NiPd3InBi [P3m1] was studied in PBEsol, where its unit cell volume equals 99.23 Å³, its number of atoms in the cell equals 6 and its volume per atom equals 16.54 Å³.
Within PBEsol, CoCu7 [Fm-3m] (remark: not the ground state) is found to have a unit cell volume (32 atoms) of 357.7 Å³.
Within r2SCAN, monoclinic Ga2PdRh [C2/m] is found to have a unit cell volume of 225.6 Å³ and a number of atoms in the cell of 16.
Within PBEsol, monoclinic Ge2PbSi [C2/m] is found to have a conventional cell volume of 415.1 Å³, a number of atoms in the cell of 16 and a volume per atom of 25.94 Å³.
AgNpTiO6 [P-31c] was studied in r2SCAN, where its unit cell volume (Z = 2) equals 240.5 Å³ and its volume per atom equals 13.36 Å³.
Within MACE-MPA-0 (machine-learned potential), CuAu-ordered AlAs2Ga [P-4m2] is found to have a unit cell volume of 94.22 Å³, a number of formula units Z of 1 and a volume per atom of 23.56 Å³.
SrSiF6 [Fm-3m] was studied in r2SCAN, where its conventional cell volume equals 551.0 Å³, its number of formula units Z equals 4 and its volume per atom equals 17.22 Å³.
ScGe2SbTe5 [P3m1] was studied in rev-vdW-DF2, where its unit cell volume (9 atoms) equals 262.4 Å³.
Within PBEsol, rhombohedral Al2BiSb [R-3m] is found to have a volume of the conventional unit cell (hexagonal axes) of 291.0 Å³ and a number of formula units Z of 3.
trigonal ordered HgSe0.5Te0.5 [P3m1] was studied in r2SCAN, where its conventional cell volume equals 130.7 Å³ and its number of atoms in the cell equals 4.
Within HSE06, cubic Bi12O20Sn [I23] is found to have a unit cell volume (66 atoms) of 1088 Å³ and a volume per atom of 16.48 Å³.
Within PBEsol, cubic AgCaP [F-43m] is found to have a unit cell volume of 253.7 Å³ and a number of atoms in the cell of 12.
Within r2SCAN, low-cristobalite aluminum phosphate [C2221] is found to have a cell volume V (24 atoms) of 353.4 Å³ and a volume per atom of 14.72 Å³.
Ti5Al3 [I4/mcm] was studied in r2SCAN, where its cell volume V (32 atoms) equals 537.0 Å³ and its volume per atom equals 16.78 Å³.
Within MACE-MPA-0 (machine-learned potential), HfSi2N4 [Pm] is found to have a cell volume V of 171.7 Å³, a number of formula units Z of 2 and a volume per atom of 12.27 Å³.
orthorhombic AsBa2F2PRu2 [Imma] was studied in PBEsol, where its unit cell volume equals 629.0 Å³ and its number of formula units Z equals 4.